Within PET-MAD-S 1.6 (machine-learned potential), C1 Mg2 Rh6 [Fm-3m] is found to have a unit cell volume of 484.8 Å³ and a number of formula units Z of 4.
Au1 Br1 [F-43m] was studied in r2SCAN, where its unit cell volume equals 240.0 Å³ and its number of atoms in the cell equals 8.
Nb1 O10 Sb1 Ta2 [Pm] was studied in PBEsol, where its unit cell volume (14 atoms) equals 231.2 Å³ and its volume per atom equals 16.52 Å³.
Within r2SCAN+rVV10, O1 S3 V2 [P2_1/m] is found to have a unit cell volume of 202.1 Å³, a number of atoms in the cell of 12 and a volume per atom of 16.84 Å³.